orthorhombic potassium telluride (K3Te7) [Cmmm]; DFT (PBEsol); total magnetic moment: 0.00 μB per formula unit
cubic iridium zinc germanide (Ir2ZnGe3) [Pn-3m]; r2SCAN meta-GGA; magnetic moment per formula unit: 0.00 μB
TaCo2Al [P4/mmm]; DFT (PBE); magnetic moment per formula unit: 1.93 μB
Ce15B8N25 [R-3c]; HSEsol; net magnetic moment: 9.00 μB per formula unit
InAl2Cl8 [C2/m]; r²SCAN+rVV10; magnetic moment: 0.00 μB/formula unit
rhombohedral scandium iron oxide (ScFe3O6) [R3]; vdW-DF-cx; net magnetic moment: 5.0 μB/formula unit
orthorhombic lanthanum hafnium selenide (La2HfSe5) [Pnma]; r²SCAN+rVV10; total magnetic moment per formula unit: 0.00 μB
B2 PuSe; DFT (PBEsol) (remark: another spin order may be lower); net moment: 5.93 μB/formula unit
tetragonal barium scandium niobium oxide (Ba2ScNbO6) [P4/mmm]; r2SCAN meta-GGA; net moment m per formula unit: 0.00 μB
tetragonal Al1 Hg8 Sb1 Si2 Te16 [P-4]; r²SCAN+rVV10; net magnetic moment: 0.00 μB/formula unit
Ag2V2O7 [P-1]; r²SCANh; net moment: 0.00 μB/formula unit
tetragonal lithium palladium hydride (Li2Pd2H3) [P4/mmm]; DFT (PBEsol); magnetic moment: 0.00 μB per formula unit
orthorhombic P1 Rh1 Te1 [Pbca]; r2SCAN meta-GGA; magnetic moment: 0.00 μB per formula unit
orthorhombic Ca1 Cr2 O10 P2 [Fddd]; PBE+U; net magnetic moment: 4.00 μB/formula unit
hexagonal YMgTl intermetallic [P63/mmc]; r2SCAN meta-GGA; total magnetic moment: 0.00 μB per formula unit
orthorhombic As1 F3 O1 [Imm2]; r²SCAN+D4; net moment per formula unit: 0.00 μB